Calculated properties

formula, symmetry, system, method, remark, result
In3O4F, Cc, -, r2SCAN, -, convex hull distance ΔE_hull 84 meV atom⁻¹; cohesive energy E_c 4.37 eV per atom; mass density 6.59 g/cm^3
RhPt2Au, No. 166, -, r2SCAN, -, magnetization M 0.51 μ_B/atom
NaLiSe, No. 62, -, r2SCAN, -, lattice vibrational free energy at 50 K 36 meV atom⁻¹; lattice vibrational free energy at 100 K 33 meV atom⁻¹; lattice vibrational free energy at 200 K 16 meV atom⁻¹; lattice vibrational free energy at 298 K -11 meV atom⁻¹; lattice vibrational free energy at 600 K -137 meV atom⁻¹; lattice vibrational free energy at 1000 K -362 meV atom⁻¹
TlScPuBr6, P-31c, -, r2SCAN+U, -, convex hull distance ΔE_hull 38 meV atom⁻¹; mass density 4.89 g/cm^3
NaYbP2S6, P-1, -, vdW-DF3-opt2, -, atomic volume 21.8 A^3/atom
film of hexagonal ScAl3C3 (0001) on cubic Si (111), -, -, r2SCAN+rVV10, -, shortest distance across the interface 2.00 Å
CaYB12, No. 225, -, r2SCAN, -, density of states at the Fermi level 0.069 per eV per atom
ordered Hf0.5Zr0.5O2, No. 4, "hydrogen atom occupying an oxygen lattice site (H_{O}), 2a site (0.43, 0.14, 0.37), most favorable growth conditions for the defect", r2SCAN with HSE06 band edges, further charges may be stable, defect formation enthalpy with the Fermi energy at midgap -0.64 eV
Zr2Mn2Si2C, No. 12, -, r2SCAN, -, product of resistivity and electron mean free path along the least favourable axis 32.9 ×10⁻¹⁶ Ω m²
K3Na3CrBr8, No. 12, -, HSE06, -, computed band-gap energy 2.92 eV
CuMnNp2O8, P-1, -, r2SCAN+U, -, mean Cu Bader volume 9.7 Å3; mean Mn Bader volume 8.6 Å3; mean Np Bader volume 14.7 Å3; mean O Bader volume 12.7 Å3
La5Cu4GaAl15, I4mm, -, r2SCAN, -, La 5d electron count per atom (filled states) 2.4; occupied La 5d band centre relative to E_F -2.25 eV; La 4f electron count per atom (filled states) 0.1; occupied La 4f band centre relative to E_F -1.71 eV; Cu 3d electron count per atom (filled states) 9.7; occupied Cu 3d band centre relative to E_F -3.67 eV
LaCu2 on Ga2AsSb(001), -, -, r2SCAN with HSE06 band edges, this method failed its lab check, n-SBH -0.13 eV; p-SBH 0.55 eV
C6H4N3Cl, No. 2, -, r2SCAN+rVV10, -, convex hull distance ΔE_hull 349 meV atom⁻¹; cohesive energy E_c 5.05 eV per atom; mass density 1.78 g/cm^3
Ag2HgSnTeSe3, Cm, -, r2SCAN+rVV10, -, N(E_F) with SOC 0.003 per eV per atom
LiCu5P2S8, No. 6, -, r2SCAN, -, compression modulus 75 GPa
KTiCl3, P1, -, r2SCAN+U+rVV10 shifted to the HSE06 gap, -, "refractive index n (λ → ∞) 1.74; electronic dielectric constant 3.03; refractive index at 589 nm 1.78; long-wavelength Δn 0.091; Δn(589 nm) 0.122; E_onset (direct absorption, α = 1/μm) 2.61 eV"
Pr2ThS5, No. 62, -, "a photodiode's simulation (drift-diffusion, with HSE06's gap and AMSET on r2SCAN's bands)", -, photodiode cut-off frequency 11.91 GHz; η × f_3dB 3.12 GHz; saturation photocurrent density 4552.2 A/cm²; quantum efficiency under 470 nm illumination 26 %
Cd7STe6, I-4m2, on the lattice of Hg7STe6, PBEsol, -, m_e* 0.05 mₑ
CaAgSeI, No. 166, -, r2SCAN+D3(BJ), -, atomic volume 28.9 A^3/atom
NbVCo2Ge2, No. 6, -, r2SCAN, -, elastic tensor component C11 331 GPa; elastic tensor component C12 122 GPa; elastic tensor component C13 126 GPa; elastic tensor component C22 332 GPa; elastic tensor component C23 125 GPa; elastic tensor component C33 329 GPa
MgHfO3, R3c, holes, HSE06 + SOC, -, Seebeck coefficient at 600 K and a carrier concentration of 1e+18 cm⁻³ 830 uV/K; Seebeck coefficient at 600 K and a carrier concentration of 1e+19 cm⁻³ 632 uV/K; Seebeck coefficient at 600 K and a carrier concentration of 1e+20 cm⁻³ 434 uV/K; Seebeck coefficient at 600 K and a carrier concentration of 1e+21 cm⁻³ 244 uV/K
NdPdZn, No. 189, -, r2SCAN, -, reflectance at 450 nm 48 %; reflectance at 550 nm 55 %; reflectance at 633 nm 55 %; reflectance at 650 nm 57 %
Zn2Mg2SeTe3, No. 160, -, GW (G₀W₀@r2SCAN), -, computed min. direct gap 2.798 eV
UNCl, No. 129, at a temperature of 300 K, r2SCAN, -, median heat-carrier MFP 9.4 nm; κ-weighted median phonon speed 2.4 km/s; τ_median of heat-conducting phonons 5.3 ps
Y2Zn5Al3, No. 72, -, r2SCAN, -, Y 4d partial density of states at the Fermi level per eV per Y atom 0.75; Zn 3d partial density of states at the Fermi level per eV per Zn atom 0.012; Al 3p partial density of states at the Fermi level per eV per Al atom 0.30
V10Ru, No. 12, -, HSE06, -, atomic volume 13.0 A^3/atom
Mn2Co2RhIrAl2, No. 115, -, r2SCAN, -, EFG asymmetry parameter η at the Mn site 0.83; magnitude of e²qQ/h at the Mn site 2.08 MHz; highest pure quadrupole resonance frequency of manganese 0.565 MHz; zz component of the Rh electric-field-gradient tensor in its principal axis system -0.40 ×10²¹ V/m²; EFG asymmetry parameter η at the Rh site 0.00
Pt5AlSn, No. 123, -, PET-OMat-S (machine-learned potential), -, lowest Γ-point phonon frequency excluding acoustic modes (imaginary reported as negative) 64.65 cm-1
Ca(H2PO4)2·H2O, P-1, -, r2SCAN+rVV10, -, "CB effective mass m_n* within the layers 0.55 mₑ; electron DOS effective mass 0.58 mₑ; N_C (300 K) 1.1e+19 cm⁻³; E_CB2 − E_CB1 1.30 eV; valence-band hole effective mass 9.0 mₑ; in-plane hole effective mass m*_h,∥ 7.1 mₑ"
ZrAlO glass (atomic ratio Zr:Al:O = 18.2:18.2:63.6), -, tantalum atom occupying a zirconium site (Ta_{Zr}), HSE06, this method failed its lab check; a learned potential made the glass, standard deviation over sites of the +1/0 transition level above the valence band edge 0.34 eV; standard deviation over sites of the 0/-1 transition level above the valence band edge 0.23 eV; standard deviation over sites of the +1/-1 transition level above the valence band edge 0.18 eV
SeS2, No. 1, -, r2SCAN+rVV10, -, m_e* 0.74 mₑ